DFT results

Task: estimate the r²SCAN result for IrGe (Pnma).
Answer: logarithmic average phonon frequency ω_log in r2SCAN 9.5 meV, London magnetic penetration depth of the defect-free crystal from r2SCAN 52 nm, clean-limit coherence length (r2SCAN) 98 nm, Fermi-surface variation of the superconducting energy gap Δ calculated with r2SCAN 65 % and twice the first moment of the Eliashberg function α²F(ω) in r2SCAN 162 meV²

Q: What does r²SCAN give for La2ZrIrAs2O2 (P-4m2)?
A: The shortest La–O distance is 2.38 Å, the shortest Ir–As distance is 2.64 Å and the shortest Zr–As distance is 2.64 Å.

Task: estimate the r²SCAN+rVV10 with HSE06 band edges result for an I4/mmm ZrH2(101)/R-3m BaTiF6(11-20) Schottky contact (remark: this method failed a lab check: a barrier's change between two metals on one substrate).
Answer: n-type Schottky barrier 0.54 eV and p-type Schottky barrier 6.10 eV

Q: What does PBEsol+DMFT give for WPd7 intermetallic (Fm-3m)?
A: The max. long-lived d moment (PM state) is 0.042 μB, the largest instantaneous d-shell magnetic moment is 0.722 μB and the ratio of the quasiparticle effective mass to the band mass is 1.046.

Task: estimate the r²SCAN+U result for Mg3Co3(AsO4)4 (P21/c).
Answer: net spin moment 0.00 Bohr magnetons per atom

Task: estimate the r²SCAN+rVV10 result for the Ima2 Ba2In2O5(100)/P42/mnm MgH2(110) interface.
Answer: minimum distance across the interface d_min 1.01 Å

Q: What does PET-OMat-S (machine-learned potential) give for Ca4Pd2CuAgP4 (Imm2)?
A: The Hill shear modulus is 33.12 GPa, the Young's modulus E in the Hill approximation is 86.09 GPa, the frequency of the highest optical mode at Γ in the computed cell is 332.8 cm⁻¹, the alloy formation enthalpy from the P-6m2 parent compounds Ca2PdCuP2 and Ca2PdAgP2 is -5.285 meV atom⁻¹, the Poisson's ratio (Hill) is 0.300 and the polycrystalline P-wave velocity is 5.021 km/s.

Q: What does r²SCAN give for La4CoZn2 (P21/m)?
A: The worst-axis ρ0λ is 35.2 ×10⁻¹⁶ Ω m².

Q: What does PET-MAD-S 1.6 (machine-learned potential) give for Sr2CaSnSe4 (strontium calcium tin selenide) (P2/m)?
A: The volume is 28.8 Å³ per atom.

Task: estimate the r²SCAN+rVV10 result for AgMg2InTe4 (silver magnesium indium telluride) (I-4).
Answer: ρ_calc 4.86 g/cm3, formation energy with respect to competing phases 13 meV atom⁻¹ and E_coh 3.10 eV/atom

Q: What does r²SCAN give for BaV2SiO8 (P-3)?
A: The E_f is -2.85 eV/atom.

Q: What does r²SCAN give for InNb2O6 (indium niobium oxide) (C2/m)?
A: The bulk modulus is 86 GPa.

Q: What does r²SCAN give for Sr2MgNbO6 (strontium magnesium niobium oxide) (Fm-3m)?
A: The position of the highest-frequency peak in the oxygen NQR spectrum is 0.675 MHz.

Task: estimate the HSE06 result for MnZr(BO3)2 (R-3).
Answer: largest sphere-integrated Mn moment magnitude 4.34 μB

Task: estimate the r²SCAN+rVV10 shifted to the HSE06 gap result for Cs3Eu2Cl9 (cesium europium chloride) (P-3m1).
Answer: calculated absorption onset relative to the band gap 0.09 eV, direct absorption onset at α = 10 μm⁻¹ 2.79 eV, 589 nm absorption coefficient due to k-conserving transitions 0.00 per μm and ideal solar cell efficiency for a 0.5 μm thick absorber with direct absorption only 14.2 %

Task: estimate the r²SCAN result for Ta2V3Co intermetallic (R-3m).
Answer: σ_abs/V for a small spherical nanoparticle in water at λ = 400–700 nm 10 μm²/μm³ and σ_abs/V for a small spherical nanoparticle in water at λ = 700–1350 nm 3.3 μm²/μm³